Simulation summary

When the sodium nickel iridium fluoride NaNiIrF6 (space group P-31c, No. 163) is calculated with HSE06, the magnitude of the largest Ni magnetic moment within atomic spheres is 1.76 μB.

We ran HSE06 on VCl2·2H2O (space group C2/m, No. 12) and found that its magnitude of the largest V magnetic moment within atomic spheres is 2.24 μB.

We ran HSE06 on CdF8H2Mn (space group C2/m, No. 12) and found that its magnitude of the largest Mn magnetic moment within atomic spheres is 2.54 μB.

We ran HSE06 on Rb2MnSnO4 (space group I-4) and found that its magnitude of the largest Mn magnetic moment within atomic spheres is 4.05 μB.

We ran HSE06 on the strontium iron titanium oxide Sr3Fe2TiO9 (space group P4/mmm, No. 123) and found that its magnitude of the largest Fe magnetic moment within atomic spheres is 3.53 μB.

We ran HSE06 on the calcium manganese tungsten oxide Ca3Mn2W2O12 (space group P1, No. 1) and found that its magnitude of the largest Mn magnetic moment within atomic spheres is 3.28 μB.

We ran HSE06 on Sr2RhHfO6 (space group C2/m) and found that its magnitude of the largest Rh magnetic moment within atomic spheres is 0.59 μB.

We ran HSE06 on CCo2Ge2LaY (space group Cm, No. 8) and found that its magnitude of the largest Co magnetic moment within atomic spheres is 1.56 μB.

We ran HSE06 on the thallium iron fluoride TlFeF3 (space group Cmmm, No. 65) and found that its magnitude of the largest Fe magnetic moment within atomic spheres is 3.50 μB.

When the calcium uranium oxide CaUO3 (space group Pmma, No. 51) is calculated with HSE06, the magnitude of the largest U magnetic moment within atomic spheres is 1.50 μB.

When the potassium tungsten chloride KW3Cl9 (space group P-31m, No. 162) is calculated with HSE06, the magnitude of the largest W magnetic moment within atomic spheres is 1.03 μB.

When the lithium magnesium mercury fluoride Li2MgHgF8 (space group Cmmm, No. 65) is calculated with HSE06, the magnitude of the largest Hg magnetic moment within atomic spheres is 0.57 μB and the magnitude of the largest F magnetic moment within atomic spheres is 0.23 μB.

We ran HSE06 on MnCmGe2O7 (space group Cmme) and found that its magnitude of the largest Cm magnetic moment within an atomic sphere is 6.51 μB and its magnitude of the largest Mn magnetic moment within atomic spheres is 3.33 μB.

We ran HSE06 on KMn(HSO4)(SO4)·2H2O (space group P1, No. 1) and found that its magnitude of the largest Mn magnetic moment within atomic spheres is 4.28 μB.

We ran HSE06 on C2FeO6Rb (space group R-3, No. 148) and found that its magnitude of the largest Fe magnetic moment within atomic spheres is 4.10 μB.

When the copper scandium oxide Cu2ScO4 (space group I41/a, No. 88) is calculated with HSE06, the magnitude of the largest Cu magnetic moment within atomic spheres is 0.70 μB.

When the strontium gadolinium uranium oxide Sr2GdUO6 (space group Fm-3m, No. 225) is calculated with HSE06, the magnitude of the largest Gd magnetic moment within atomic spheres is 6.83 μB and the magnitude of the largest U magnetic moment within atomic spheres is 0.86 μB.

When the calcium magnesium vanadium oxide CaMg4V3O12 (space group Cc, No. 9) is calculated with HSE06, the magnitude of the largest V magnetic moment within atomic spheres is 0.75 μB.

When the yttrium nickel telluride YNiTe2 (space group P2/m, No. 10) is calculated with HSE06, the magnitude of the largest Ni magnetic moment within atomic spheres is 0.87 μB.

When MnAu2F8 (space group P-1) is calculated with HSE06, the magnitude of the largest Mn magnetic moment within atomic spheres is 3.19 μB and the magnitude of the largest Au magnetic moment within atomic spheres is 0.29 μB.

We ran HSE06 on Ag2CuGaS4 (space group I-4) and found that its magnitude of the largest Cu magnetic moment within atomic spheres is 0.11 μB.

When the francium vanadium iodide FrVI3 (space group P63/mmc, No. 194) is calculated with HSE06, the magnitude of the largest V magnetic moment within atomic spheres is 2.67 μB.

We ran HSE06 on the copper iron chromium oxide CuFeCr2O7 (space group P1, No. 1) and found that its magnitude of the largest Fe magnetic moment within atomic spheres is 3.95 μB, its magnitude of the largest Cr magnetic moment within atomic spheres is 1.50 μB, its magnitude of the largest Cu magnetic moment within atomic spheres is 0.75 μB and its magnitude of the largest O magnetic moment within atomic spheres is 0.18 μB.

When Cr3FO12Sr5 (space group P21, No. 4) is calculated with HSE06, the magnitude of the largest Cr magnetic moment within atomic spheres is 0.78 μB.